Calculated properties

Rh4Cu (I4/m, tetragonal) by DFT (r2SCAN) -> energy above hull 34 meV/atom, cohesive energy 5.10 eV/atom, states at Fermi level 1.11 per eV per atom, unenhanced Sommerfeld coefficient 13.05 mJ/(mol K²), density 11.82 g/cm³ [lab value: Rh0.8Cu0.2 (alloy, Fm-3m): Sommerfeld coefficient 2.7 mJ/(mol K²) (low-temperature heat capacity)]
NaCoNiAs2 (I-4m2) by DFT (r2SCAN) -> energy above hull 2 meV/atom, cohesive energy 3.59 eV/atom, states at Fermi level 0.52 per eV per atom, unenhanced Sommerfeld coefficient 6.10 mJ/(mol K²), density 5.96 g/cm³
Ba6Te5 (C2/m, monoclinic) by r2SCAN+rVV10 -> energy above hull 42 meV/atom, cohesive energy 4.23 eV/atom, states at Fermi level 0.47 per eV per atom, unenhanced Sommerfeld coefficient 12.3 mJ/(mol K²), density 4.78 g/cm³, formation energy with spin-orbit coupling -1.874 eV/atom
NiPtAu (I4mm) by DFT (r2SCAN) -> energy above hull 87 meV/atom, cohesive energy 4.59 eV/atom, states at Fermi level 0.77 per eV per atom, unenhanced Sommerfeld coefficient 5.43 mJ/(mol K²), density 17.13 g/cm³, formation energy with spin-orbit coupling -0.003 eV/atom
CdBiSb (P-1, triclinic) by r2SCAN+rVV10 -> energy above hull 118 meV/atom, cohesive energy 2.16 eV/atom, states at Fermi level 0.28 per eV per atom, unenhanced Sommerfeld coefficient 1.98 mJ/(mol K²), density 8.29 g/cm³, formation energy with spin-orbit coupling 0.081 eV/atom
Sc4Ir2Au (R-3m, rhombohedral) by DFT (r2SCAN) -> energy above hull 21 meV/atom, cohesive energy 5.75 eV/atom, states at Fermi level 0.45 per eV per atom, unenhanced Sommerfeld coefficient 7.42 mJ/(mol K²), density 9.39 g/cm³, formation energy with spin-orbit coupling -0.931 eV/atom
Ca2La2Pt3 (R-3m) by DFT (r2SCAN) -> energy above hull 85 meV/atom, cohesive energy 5.15 eV/atom, states at Fermi level 0.71 per eV per atom, unenhanced Sommerfeld coefficient 11.62 mJ/(mol K²), density 8.66 g/cm³, formation energy with spin-orbit coupling -0.955 eV/atom
Pd6Au5Zn (Cmmm, orthorhombic) by DFT (r2SCAN) -> energy above hull 18 meV/atom, cohesive energy 3.79 eV/atom, states at Fermi level 0.30 per eV per atom, unenhanced Sommerfeld coefficient 8.5 mJ/(mol K²), density 14.66 g/cm³, formation energy with spin-orbit coupling -0.193 eV/atom
ScNiAlN (P4/nmm, tetragonal) by DFT (r2SCAN) -> energy above hull 380 meV/atom, cohesive energy 5.31 eV/atom, states at Fermi level 0.35 per eV per atom, unenhanced Sommerfeld coefficient 3.28 mJ/(mol K²), density 4.69 g/cm³
La5P4Te (Immm, orthorhombic) by r2SCAN+rVV10 -> energy above hull 20 meV/atom, cohesive energy 5.63 eV/atom, states at Fermi level 0.23 per eV per atom, unenhanced Sommerfeld coefficient 5.3 mJ/(mol K²), density 5.46 g/cm³, formation energy with spin-orbit coupling -1.848 eV/atom
SrScBi (I4/mmm, tetragonal) by r2SCAN+rVV10 -> energy above hull 25 meV/atom, cohesive energy 3.73 eV/atom, states at Fermi level 0.66 per eV per atom, unenhanced Sommerfeld coefficient 4.65 mJ/(mol K²), density 6.02 g/cm³, formation energy with spin-orbit coupling -0.806 eV/atom
Ti2Mn2CoIrGe2 (P-4m2, tetragonal) by DFT (r2SCAN) -> energy above hull 171 meV/atom, cohesive energy 4.83 eV/atom, states at Fermi level 0.02 per eV per atom, unenhanced Sommerfeld coefficient 0.40 mJ/(mol K²), density 9.86 g/cm³, formation energy with spin-orbit coupling -0.399 eV/atom